crystal, space group, method, result
yttrium orthoniobate, Cmmm, MACE-MPA-0 (machine-learned potential), unit cell volume 165.2 Å³; number of formula units Z 2
MnFeCo6, P4/mmm, MEAM (force field), cell volume V (Z = 1) 89.95 Å³; volume per atom 11.24 Å³
ScCoB4, Cmmm, r2SCAN meta-GGA, cell volume V (Z = 4) 205.4 Å³
La4N2S3, C2/m, r2SCAN+rVV10, conventional cell volume 448.0 Å³; number of formula units Z 2
Sc2HfN, Immm, r2SCAN meta-GGA, volume of the unit cell 145.0 Å³; number of atoms in the cell 8; volume per atom 18.12 Å³
Nb4Pt5, I4/mmm, GGA-PBEsol, unit cell volume (18 atoms) 287.3 Å³
Sn2VO3(BO3), P-1, r2SCAN+rVV10, conventional cell volume (80 atoms) 944.0 Å³
Al2B3P4Sb, R3m, r2SCAN+SOC, "volume of the unit cell (hexagonal axes, Z = 3) 493.6 Å³; volume per atom 16.45 Å³"
HgAlInSe2Te2, C2, GGA-PBEsol, cell volume (Z = 2) 418.8 Å³; volume per atom 29.91 Å³
Mg7TiH16, Fm-3m, r2SCAN meta-GGA, unit cell volume 817.9 Å³; number of formula units Z 4
InAlPBi, P3m1, r2SCAN meta-GGA, unit cell volume 113.7 Å³; number of formula units Z 1
Ca2Pt4Ge3Si, P-4m2, r2SCAN meta-GGA, unit-cell volume 184.3 Å³; number of atoms in the cell 10
GdGe17Si6O47F, P1, r2SCAN meta-GGA, conventional cell volume 977.8 Å³; number of atoms in the cell 72; volume per atom 13.58 Å³
LaScVAsO8, I-4m2, PET-MAD-S 1.6 (machine-learned potential), unit cell volume (24 atoms) 321.7 Å³
trigonal lithium metaniobate, -, r2SCAN meta-GGA, conventional cell volume (hexagonal axes) 317.4 Å³; number of formula units Z 6
PdRu2Si3, P4mm, SevenNet-l3i5 (machine-learned potential), volume of the conventional unit cell (12 atoms) 165.7 Å³
bct Sn, I4/mmm, SevenNet-l3i5 (machine-learned potential), unit-cell volume (2 atoms) 56.22 Å³
Cr4Si2O7Cl2, Pc, r2SCAN+U, conventional cell volume (60 atoms) 854.4 Å³; volume per atom 14.24 Å³
caesium arsenate, Imm2, PBE0, unit-cell volume (16 atoms) 391.2 Å³
TiTaMo2, P4/mmm, GGA-PBEsol, cell volume (4 atoms) 63.39 Å³
MnCo2Al3, I4/mmm, GGA-PBEsol, volume of the conventional unit cell (24 atoms) 278.6 Å³
Pb2SSe, R-3m, SevenNet-0 (machine-learned potential), volume of the conventional unit cell (hexagonal axes) 342.9 Å³; number of formula units Z 3
zircon-type NbBO4, -, r2SCAN meta-GGA, conventional cell volume 213.1 Å³; number of atoms in the cell 24; volume per atom 8.880 Å³
Sc3BBi, Pm-3m, MACE-MPA-0 (machine-learned potential), unit cell volume (5 atoms) 102.4 Å³
InGaPSb, P2221, GGA-PBEsol, cell volume V 214.7 Å³; number of formula units Z 2; volume per atom 26.84 Å³
PrZr2F11, Ibam, r2SCAN meta-GGA, unit cell volume (Z = 4) 868.0 Å³
Ba2PCl, R-3m, GGA-PBE, unit cell volume (hexagonal axes) 441.5 Å³; number of atoms in the cell 12; volume per atom 36.79 Å³
Sc2InN3, Immm, DFT-LDA, cell volume (12 atoms) 137.1 Å³
MgS, R3m, r2SCAN-L, unit cell volume (hexagonal axes) 400.5 Å³; number of atoms in the cell 18; volume per atom 22.25 Å³
Ga3Al2N3Bi2, R3m, MACE-MPA-0 (machine-learned potential), "unit cell volume (hexagonal axes, Z = 3) 554.7 Å³"
Ta3NbN4O4, Cm, GGA-PBEsol, unit cell volume (24 atoms) 321.7 Å³
MgBe3Ge4P8, C2, HSE06 hybrid DFT, unit cell volume (32 atoms) 591.3 Å³